SnGe3Pb10 [R3m] by PBEsol → unit cell volume (hexagonal axes) 1530 Å³, number of atoms in the cell 42
TlPbBr3 [Pnma, No. 62] by PET-MAD-S 1.6 (machine-learned potential) → cell volume (20 atoms) 679.0 Å³, volume per atom 33.95 Å³
KAg2VS4 [Ama2, No. 40] by r2SCAN+rVV10 → unit cell volume (Z = 4) 791.7 Å³, volume per atom 24.74 Å³
Si3Ge [P-4m2, No. 115] by PET-OMat-S (machine-learned potential) → conventional cell volume 84.51 Å³, number of formula units Z 1
SrTiO3 [Imma, No. 74] by PBEsol → volume of the unit cell 236.1 Å³, number of atoms in the cell 20
TiRu2Al [P4/mmm] by r2SCAN → unit cell volume (Z = 1) 55.24 Å³
SbB3N4 [Amm2, No. 38] by PBEsol → volume of the unit cell 190.3 Å³, number of formula units Z 2
Hg2Tl4SeO [P2/m] by r2SCAN (remark: doubtful: it relaxed to a cell whose proportions differ from the given one's by over 8%) → unit cell volume (Z = 1) 239.5 Å³
Li2SnF6 [P321, No. 150] by SevenNet-l3i5+D3(BJ) (machine-learned potential) → unit cell volume 313.5 Å³, number of formula units Z 3
Ca2RuH4 [Cmcm] by r2SCAN → unit cell volume (Z = 4) 367.4 Å³
MnAsTe [P213, No. 198] by r2SCAN → unit cell volume (12 atoms) 277.8 Å³, volume per atom 23.15 Å³
SnPb3C4 [P3m1, No. 156] by PBEsol → unit cell volume (Z = 1) 141.2 Å³, volume per atom 17.65 Å³
Cd2SbTaAs4 [Pmm2, No. 25] by r2SCAN → unit cell volume (8 atoms) 226.9 Å³
ordered Sc0.25Ga0.25Al0.5N [P4mm, No. 99] by PET-OMat-S (machine-learned potential) → cell volume V 77.31 Å³, number of atoms in the cell 8, volume per atom 9.664 Å³
CuSi2P3 [P3m1, No. 156] by PET-OMat-S (machine-learned potential) → unit cell volume 110.1 Å³, number of atoms in the cell 6, volume per atom 18.35 Å³
CoNi3Si4 [R3, No. 146] by r2SCAN → unit cell volume (hexagonal axes) 261.6 Å³, number of formula units Z 3, volume per atom 10.90 Å³
Pt3SnBi2 [P63/mmc] by r2SCAN+rVV10 → unit cell volume 261.8 Å³, number of formula units Z 2, volume per atom 21.82 Å³
Sr2Au3P2I [R-3m, No. 166] by PBE → volume of the unit cell (hexagonal axes) 638.9 Å³, number of atoms in the cell 24
face-centered cubic Pd by PBEsol → conventional cell volume 58.19 Å³, number of atoms in the cell 4
HfWS4 [Pc, No. 7] by PBE → cell volume (12 atoms) 230.5 Å³
GdZn2Ge [Pnma, No. 62] by PBE+U → unit-cell volume 317.4 Å³, number of atoms in the cell 16
KMgP [P4/nmm] by PET-MAD-S 1.6 (machine-learned potential) → unit cell volume (Z = 2) 149.8 Å³
ScInTe2 [R-3m, No. 166] by HSE06 → unit-cell volume (hexagonal axes, 12 atoms) 372.2 Å³
ZrVTe4 [P-1] by r2SCAN+rVV10 → unit cell volume (12 atoms) 351.7 Å³
BaSrHf2O6 [Amm2, No. 38] by MACE-MPA-0 (machine-learned potential) → volume of the unit cell 289.8 Å³, number of formula units Z 2
TiTaN2 [P-3m1, No. 164] by PET-OMAD-S (machine-learned potential) → cell volume V (4 atoms) 40.40 Å³, volume per atom 10.10 Å³
Li2ScBiS4 [C2/m] by MACE-MPA-0 (machine-learned potential) → cell volume (16 atoms) 320.4 Å³
CuZrGe [I4/mmm, No. 139] by HSE06 → unit cell volume 197.0 Å³, number of atoms in the cell 12
Na3Sn2ClF6 [R-3c, No. 167] by LDA → volume of the conventional unit cell (hexagonal axes, Z = 6) 1112 Å³
ScGa3Al2N6 [P2] by MACE-MPA-0 (machine-learned potential) → unit cell volume 141.1 Å³, number of formula units Z 1, volume per atom 11.76 Å³
LiAlSe2 [Pna21, No. 33] by r2SCAN+rVV10 → unit cell volume (16 atoms) 367.4 Å³
Ba3In2Se6 [I4/mmm, No. 139] by MACE-MPA-0 (machine-learned potential) → unit cell volume (Z = 2) 727.5 Å³, volume per atom 33.07 Å³